{"formula": "scheelite-type CaMoO4", "sg": "I41/a", "xc": "DFT (r2SCAN)", "C11 [GPa]": 152, "C12 [GPa]": 65.2, "C13 [GPa]": 50.1, "C33 [GPa]": 132, "C44 [GPa]": 36.9, "C66 [GPa]": 46.1, "measured": "C11 = 144.7 GPa (single crystal), C12 = 66.4 GPa (tetragonal, single crystal, 298 K), C13 = 44.6 GPa (single crystal), C33 = 126 GPa (single crystal, 293 K), C44 = 36.9 GPa (tetragonal 4/m, single crystal), C66 = 45.1 GPa (tetragonal, single crystal, 298 K)"}
{"formula": "rhombohedral Ba2Pd5Zn12", "sg": "R-3m", "xc": "DFT (r2SCAN)", "number of electrons in occupied 5p states per Ba atom": 6.0, "E_F-referenced center of mass of the occupied Ba 5p partial DOS [eV]": -13.53, "number of electrons in occupied 4d states per Pd atom": 9.6, "E_F-referenced center of mass of the occupied Pd 4d partial DOS [eV]": -3.15, "number of electrons in occupied 3d states per Zn atom": 10, "E_F-referenced center of mass of the occupied Zn 3d partial DOS [eV]": -7.45}
{"formula": "monoclinic K6PbGeSe6", "sg": "Cm", "xc": "PBEsol0", "theoretical band gap [eV]": 2.53}
{"formula": "Mn22FeC6", "sg": "Fm-3m", "xc": "DFT (r2SCAN)", "density of states at the Fermi energy [per eV per atom]": 0.58}